In experiments on InNZr2 (hexagonal, P63/mmc), the density is 7.53 g/cm³ (X-ray density). We ran r2SCAN meta-GGA on orthorhombic InNZr2 (space group Cmcm) and found that its convex hull distance ΔE_hull is 79 meV atom⁻¹, its energy of cohesion is 5.79 eV atom⁻¹, its total DOS at the Fermi energy is 0.56 per eV per atom, its bare Sommerfeld coefficient is 5.24 mJ/(mol K²) and its crystallographic density D_x is 7.50 g/cm³. When Ba2GaSbO (space group P21/m) is calculated with r2SCAN+rVV10, the isochoric molar heat capacity at 50 K is 56.0 J/(mol K), the isochoric molar heat capacity at 100 K is 89.5 J/(mol K), the isochoric molar heat capacity at 200 K is 110.5 J/(mol K), the isochoric molar heat capacity at 298 K is 117.5 J/(mol K), the isochoric molar heat capacity at 600 K is 122.5 J/(mol K) and the isochoric molar heat capacity at 1000 K is 124.0 J/(mol K). When tetragonal CaIrPdSi2 (space group I-4m2) is calculated with r2SCAN meta-GGA, the convex hull distance ΔE_hull is 44 meV atom⁻¹, the energy of cohesion is 5.40 eV atom⁻¹, the total DOS at the Fermi energy is 0.54 per eV per atom, the bare Sommerfeld coefficient is 6.30 mJ/(mol K²), the crystallographic density D_x is 7.74 g/cm³ and the formation energy per atom including spin-orbit coupling is -0.867 eV atom⁻¹. We ran r2SCAN meta-GGA on monoclinic In3MgPt2Sr2 (space group Cm) and found that its convex hull distance ΔE_hull is 7 meV atom⁻¹, its energy of cohesion is 3.77 eV atom⁻¹, its total DOS at the Fermi energy is 0.40 per eV per atom, its bare Sommerfeld coefficient is 7.52 mJ/(mol K²), its crystallographic density D_x is 7.90 g/cm³ and its formation energy per atom including spin-orbit coupling is -0.768 eV atom⁻¹. When hexagonal AlC2Nb4 (space group P63/mmc) is calculated with r2SCAN, harmonic, at constant volume, the C_V(298 K) from r2SCAN harmonic phonons is 138.6 J/(mol K). We ran PBEsol+DMFT on orthorhombic Hf2Si2TiZr (space group Fmm2) and found that its electronic specific heat coefficient is 8.178 mJ/(mol K²). When RuTi2 (space group I4/mmm) is calculated with PBEsol+DMFT, the electronic specific heat coefficient is 8.319 mJ/(mol K²). When orthorhombic Au4In2Y3 (space group Amm2) is calculated with r2SCAN meta-GGA, the convex hull distance ΔE_hull is 17 meV atom⁻¹, the energy of cohesion is 4.30 eV atom⁻¹, the total DOS at the Fermi energy is 0.59 per eV per atom, the bare Sommerfeld coefficient is 12.60 mJ/(mol K²), the crystallographic density D_x is 10.62 g/cm³ and the formation energy per atom including spin-orbit coupling is -0.896 eV atom⁻¹. We ran r2SCAN meta-GGA on orthorhombic CuFSe (space group Pmn21) and found that its convex hull distance ΔE_hull is 145 meV atom⁻¹, its energy of cohesion is 3.27 eV atom⁻¹, its total DOS at the Fermi energy is 0.30 per eV per atom, its bare Sommerfeld coefficient is 2.10 mJ/(mol K²) and its crystallographic density D_x is 5.91 g/cm³. When MgAgGa2 (space group P4/mmm) is calculated with r2SCAN meta-GGA, the convex hull distance ΔE_hull is 62 meV atom⁻¹, the energy of cohesion is 2.63 eV atom⁻¹, the total DOS at the Fermi energy is 0.31 per eV per atom, the bare Sommerfeld coefficient is 2.88 mJ/(mol K²) and the crystallographic density D_x is 6.46 g/cm³. We ran r2SCAN meta-GGA on LaIrAl6 (space group P4/mmm) and found that its convex hull distance ΔE_hull is 15 meV atom⁻¹, its energy of cohesion is 4.68 eV atom⁻¹, its total DOS at the Fermi energy is 0.31 per eV per atom, its bare Sommerfeld coefficient is 5.84 mJ/(mol K²), its crystallographic density D_x is 5.28 g/cm³ and its formation energy per atom including spin-orbit coupling is -0.598 eV atom⁻¹. When orthorhombic H4Mg2Ru (space group Cmcm) is calculated with r2SCAN meta-GGA, the isochoric molar heat capacity at 50 K is 11.2 J/(mol K), the isochoric molar heat capacity at 100 K is 38.5 J/(mol K), the isochoric molar heat capacity at 200 K is 74.2 J/(mol K), the isochoric molar heat capacity at 298 K is 97.3 J/(mol K), the isochoric molar heat capacity at 600 K is 133.7 J/(mol K) and the isochoric molar heat capacity at 1000 K is 154.7 J/(mol K).